We ran r²SCAN on C₆NaSn₂Ta₇ [R3m] and found that its total magnetic moment is 0.00 μB/formula unit.
When Eu₁₂PbRh₆ [Im3̄] is calculated with PBE+U (remark: another spin order may be lower), the total magnetic moment is 86.30 μB/formula unit.
We ran r²SCAN on Ge₄TaTi [F222] and found that its total magnetic moment is 0.00 μB/formula unit.
When CeLaTe₆ [Amm2] is calculated with PBE+D3(BJ) (remark: another spin order may be lower), the total magnetic moment is 0.67 μB/formula unit.